r²SCAN with HSE06 band edges predicts that a copper interstitial in Cu3PSe2S2 (Pmn2_1, #31) (at the defect's most favorable μ limit) has a formation energy with Fermi level at valence band top (charge +1) of 0.81 eV, a formation energy with Fermi level at valence band top (charge 0) of 1.67 eV and a formation energy with Fermi level at valence band top (charge -1) of 2.73 eV.
HSE predicts that K4W2OCl10 (I4/mmm) has a computed least direct gap of 1.81 eV.
r²SCAN gives Ru2Ge (Pnma, #62) a resistivity times mean free path along worst axis of 18.0 ×10⁻¹⁶ Ω m².
HSE06 + SOC predicts that electron carriers in Na2CdSnS4 (I-4, #82) has a Seebeck coefficient at 900 K (doping 1e+18 per cm³) of -492 μV/K, a Seebeck coefficient at 900 K (doping 1e+19 per cm³) of -296 μV/K and a Seebeck coefficient at 900 K (doping 1e+20 per cm³) of -125 μV/K.
HSE06 with r²SCAN's spin-orbit shift predicts that YOBr on Bi2Se3 has a computed lower sheet's gap of 0.915 eV and a computed upper sheet's gap of 5.89 eV.
r²SCAN+rVV10 gives Cs2K2ZnSb2 (R-3m) an energy above hull of 39 meV/atom, a cohesive energy of 2.07 eV/atom, a density of 3.28 g/cm³ and a formation energy with spin-orbit coupling of -0.548 eV/atom.
GGA-PBEsol predicts that HfZrGe2O8 (Cm) (remark: doubtful) has a hole mass (harmonic mean over directions) of 2.301 m_e.
r²SCAN predicts that Rh3IrZn2 (P4/mmm, #123) has a states at the Fermi level per eV per atom of its element (Rh 4d) of 1.00, a states at the Fermi level per eV per atom of its element (Ir 5d) of 1.31 and a states at the Fermi level per eV per atom of its element (Zn 3d) of 0.022.
r²SCAN predicts that the Mössbauer signal from 119Sn nuclei in Cu4SnS4 (P2_1/c, #14) has a mean isomer shift against CaSnO3 or SnO2 of 1.84 mm/s.
r²SCAN+rVV10 shifted to the HSE06 gap gives MgZnTe2 (R3m, #160) a computed onset above band gap of 0.05 eV, an onset of direct absorption at 10 per μm of 3.41 eV, a direct absorption at 589 nm of 0.00 per μm and an efficiency of an ideal solar cell 0.5 μm thick by direct absorption of 14.1 %.
r²SCAN predicts that Ti5RuPd4 (P4/mmm, #123) has a mean Bader basin volume (Ti) of 10.4 Å³, a mean Bader basin volume (Ru) of 19.4 Å³ and a mean Bader basin volume (Pd) of 20.8 Å³.
r²SCAN+rVV10 predicts that LiCuGa2Te4 (I-4, #82) has a hole mass (in the ab plane) of 0.58 m_e and a hole mass (along c) of 0.54 m_e.
r²SCAN with HSE06 band edges gives Sc3RuC4 on diamond(111) (remark: this method failed its lab check) an electron barrier of 4.31 eV and a hole barrier of 0.99 eV.
HSE06 + SOC predicts that electron carriers in AgC3N2H6S (P-1, #2) has a highest power factor over relaxation time (300 K) of 5.6 ×10¹⁰ W/(m K² s), a highest power factor over relaxation time (600 K) of 12 ×10¹⁰ W/(m K² s) and a highest power factor over relaxation time (900 K) of 17 ×10¹⁰ W/(m K² s).
r²SCAN gives Sc4Pt2AgAu (R-3m, #166) a shear modulus of 36.6 GPa, a Young's modulus of 100 GPa, a Poisson ratio of 0.37, a density of 9.78 g/cm³, a hydrostatic bulk modulus of 125 GPa and a universal anisotropy index of 0.12.
r²SCAN+rVV10 predicts that C7H4INO4 (P2_1/c, #14) has a field gradient Vzz (N) of -2.28 ×10²¹ V/m², a field gradient's asymmetry (N) of 0.27, a quadrupole coupling size (N) of 1.13 MHz, a highest NQR line (N) of 0.921 MHz, a field gradient Vzz (I) of 120 ×10²¹ V/m² and a field gradient's asymmetry (I) of 0.12.
r²SCAN+rVV10 predicts that monolayer SnSe on Cu(111) has a unrelaxed work of separation of 1.123 J/m², a spacing of 2.48 Å, a work function of the contact of 4.890 eV and a change of vacuum level on adding the sheet of -0.709 eV.
r²SCAN+U predicts that NiSnTeO6 (P-31c, #163) has a nearest neighbours (Te–O) of 1.93 Å, a nearest neighbours (Ni–O) of 2.04 Å and a nearest neighbours (Sn–O) of 2.09 Å.
r²SCAN predicts that La3GdO4Cl4 (Pmm2, #25) has a Neel temperature of 0.51 K, a mean field temperature of 1.9 K, a Curie Weiss temperature of -1.6 K, a magnon bandwidth of 0.15 meV and a fastest magnon speed of 0.080 km/s.
r²SCAN+rVV10 gives Fr4OBr2 (I4/mmm, #139) a formation energy of -1.56 eV per atom.
r²SCAN + SOC gives Cu2GeSe3 (Cc, #9) (remark: The undoped crystal's own electrons and holes change the coefficient by 10 μV/K or more up to 10¹⁹ per cm³ at 300 K, up to 10²⁰ at 600 K and up to 10²⁰ at 900 K, and the second set's often at heavier doping and lower temperature too. Those values, of which some even have their sign reversed, hang on the gap, and on giving electrons and holes the same relaxation time. r2SCAN usually makes a gap too narrow. HSE06 gives these bands a gap of 0.42 eV) a undoped conductivity over relaxation time (300 K) of 0.53 ×10¹⁸ per Ω m s, a undoped conductivity over relaxation time (600 K) of 2.5 ×10¹⁸ per Ω m s and a undoped conductivity over relaxation time (900 K) of 6.0 ×10¹⁸ per Ω m s.
r²SCAN gives CuSeF6 (P-1, #2) a volume of 12.9 Å³ per atom.
r²SCAN+U gives In2VF4 (I4/mmm) a magnetic moment of 0.00 μB per atom.
GGA-PBEsol gives Mn3Pt7 (C2/m, #12) (ferromagnetically ordered) a computed band gap of 0.00 eV.
r²SCAN gives Mg7Zn2 (P-3m1) an absorption of a small sphere in water (400 to 700 nm) of 5.3 μm²/μm³ and an absorption of a small sphere in water (700 to 1350 nm) of 1.3 μm²/μm³.
r²SCAN predicts that Au6Ag (P4/mmm, #123) has a formation energy of 0.02 eV per atom.
r²SCAN predicts that the (011) facet of DyZn2 (Imma, #74) (outermost layer DyZn, subsurface Zn) has a surface energy of 1.10 J/m².
GGA-PBEsol gives SrCu2F6 (P-31m) an elastic constant C44 of 30.86 GPa, a largest spin moment on one atom of 0.744 μB, a Poisson's ratio (Hill average) of 0.426, a longitudinal speed of sound in a polycrystal of 4.456 km/s, a transverse speed of sound in a polycrystal of 1.603 km/s and an elastic Debye temperature of 225.4 K.
r²SCAN predicts that Pt6Zn5Al (Immm, #71) has a field gradient Vzz (Al) of -0.94 ×10²¹ V/m², a field gradient's asymmetry (Al) of 0.31, a quadrupole coupling size (Al) of 3.35 MHz and a highest NQR line (Al) of 0.986 MHz.
HSE06 + SOC gives p-type conduction in LaAsP4 (P2_1/m, #11) a highest power factor over relaxation time (300 K) of 13 ×10¹⁰ W/(m K² s), a highest power factor over relaxation time (600 K) of 28 ×10¹⁰ W/(m K² s) and a highest power factor over relaxation time (900 K) of 37 ×10¹⁰ W/(m K² s).
PET-OMat-S (machine-learned potential) predicts that Ge5Si3 (Cm) (-2% biaxial strain in the (010) plane) has a lowest optical phonon at the zone centre (negative if imaginary) of 63.89 cm⁻¹.
HSE06 + SOC gives p-type conduction in SbO(AsO4) (P2_12_12_1, #19) (remark: The holes are so heavy that they may hop rather than move in bands, which the calculation assumes) a Seebeck coefficient at 300 K (doping 1e+18 per cm³) of 762 μV/K, a Seebeck coefficient at 300 K (doping 1e+19 per cm³) of 563 μV/K, a Seebeck coefficient at 300 K (doping 1e+20 per cm³) of 365 μV/K and a Seebeck coefficient at 300 K (doping 1e+21 per cm³) of 162 μV/K.